R-3c Al2O3(0001) on F-43m InAs(111)A by r2SCAN+rVV10 with HSE06 band edges -> Ev(Al2O3) - Ev(InAs) -4.36 eV, Ec(Al2O3) - Ec(InAs) 3.54 eV